{"compound": "LiNiAl2(001) slab", "space_group": "P4/mmm", "system": "nonmagnetic calculation", "method": "DFT-r2SCAN", "E_surf [J/m2]": 1.07}
{"compound": "zinc-blende GaAs", "space_group": "F-43m", "system": "(311) surface", "method": "r²SCAN+rVV10", "E_surf [J/m2]": 1.04, "observed": "GaAs (zinc-blende, F-43m): surface energy = 0.86 J/m² ((110) face)"}
{"compound": "HfTi4MoN6", "space_group": "C2/m", "system": "(100) surface, 4.5 Å film", "method": "DFT-PBEsol", "E_surf [J/m2]": 2.94}
{"compound": "C8H9CoNO6(010) slab", "space_group": "P-1", "system": "N termination above H", "method": "r²SCAN+rVV10", "E_surf [J/m2]": 0.27}
{"compound": "Ni3Au2CuSn6(10-10) slab", "space_group": "P-3m1", "system": "film 10.6 angstroms in thickness", "method": "DFT (LDA)", "remark": "doubtful: it includes the strain energy of another functional's geometry", "E_surf [J/m2]": 1.31}
{"compound": "ZnGaAlTe4", "space_group": "I-4", "system": "(102) surface", "method": "DFT-r2SCAN", "E_surf [J/m2]": 0.42}
{"compound": "bcc Cr(211) slab", "system": "Cr termination above Cr", "method": "DFT-r2SCAN", "E_surf [J/m2]": 2.94, "observed": "Cr (bcc, Im-3m): mean surface energy = 2.2 J/m²"}
{"compound": "Ba2Fe3PdAs4(001) slab", "space_group": "P4_2/mcm", "method": "DFT-r2SCAN", "E_surf [J/m2]": 0.65}
{"compound": "Be8Cd8Si16As31P(1-11) slab", "space_group": "P1", "method": "DFT-r2SCAN", "E_surf [J/m2]": 0.74}
{"compound": "Y8Sc7GaO24", "space_group": "P-1", "system": "(021) surface", "method": "DFT-r2SCAN", "E_surf [J/m2]": 1.41}
{"compound": "MnCo4Ni8(100) slab", "space_group": "C2/m", "system": "film 3.9 angstroms in thickness", "method": "PET-OMat-S (machine-learned potential)", "E_surf [J/m2]": 2.57}
{"compound": "Al2S3", "space_group": "Cc", "system": "(100) surface", "method": "DFT-r2SCAN", "remark": "may be polar", "E_surf [J/m2]": 0.66}
{"compound": "Rh3Ir(30-31) slab", "space_group": "P6_3/mmc", "method": "DFT-r2SCAN", "E_surf [J/m2]": 2.42}
{"compound": "BiNiTe", "space_group": "Pmn21", "system": "(110) surface, no spin", "method": "DFT-PBEsol", "E_surf [J/m2]": 0.53}
{"compound": "NaCrF6(102) slab", "space_group": "Pnma", "method": "r²SCAN+U+rVV10", "E_surf [J/m2]": 0.26}
{"compound": "chalcopyrite-type ZnSnP2(111) slab", "method": "r²SCAN+rVV10", "remark": "may be polar", "E_surf [J/m2]": 1.11}